Simulation summary

## ZnZrO3 (space group I4/mcm)
HSE results
conventional cell volume: 247.6 Å³
number of formula units Z: 4
volume per atom: 12.38 Å³

## ordered MoSe0.5Te1.5 (space group P3m1)
rev-vdW-DF2 results
volume of the conventional unit cell (6 atoms): 144.3 Å³

## Ba4Zn6TlInSn8 (space group I-42m)
GGA-PBEsol results
unit cell volume (Z = 2): 1047 Å³

## ordered Al0.5Ga0.5N (space group P3m1)
GGA-PBEsol results
unit cell volume: 87.32 Å³
number of atoms in the cell: 8

## TaRuAl (space group Amm2)
SCAN results
cell volume: 362.0 Å³
number of atoms in the cell: 24

## Hf5Ta3V4 (space group I4mm)
MS0 results
cell volume V (24 atoms): 425.2 Å³
volume per atom: 17.72 Å³

## ordered Ba0.25Sr0.75SnO2 (space group P1)
SevenNet-l3i5+D3(BJ) (machine-learned potential) results
unit cell volume (16 atoms): 286.3 Å³
volume per atom: 17.89 Å³

## SrNi2Ga2 (space group Fddd)
HSE results
cell volume V (40 atoms): 752.9 Å³
volume per atom: 18.82 Å³

## CdOsF6 (space group R-3)
GGA-PBEsol results
cell volume V (hexagonal axes, Z = 3): 348.0 Å³

## Sr2BiH (space group P4/mmm)
GGA-PBE results
conventional cell volume: 127.6 Å³
number of formula units Z: 1

## LuAlNb2O8 (space group Cm)
HSE results
conventional cell volume: 318.8 Å³
number of formula units Z: 2
volume per atom: 13.28 Å³

## Na3AlP2 (space group Ibam)
r²SCAN results
volume of the unit cell: 535.5 Å³
number of formula units Z: 4

## SO2Cl2 (space group Fdd2)
HSE06+D3 results
remark: doubtful: it relaxed to a cell whose proportions differ from the given one's by over 8%
conventional cell volume (Z = 8): 892.8 Å³

## Na3Sb3O6(AsO4)2 (space group P2_1/c)
r²SCAN results
cell volume (44 atoms): 563.6 Å³
volume per atom: 12.81 Å³

## Na2CaZrO4 (space group P1)
PBE0 results
cell volume (8 atoms): 103.0 Å³

## NiAuGe2 (space group Pmn2_1)
PET-OMat-S (machine-learned potential) results
unit-cell volume (Z = 2): 137.1 Å³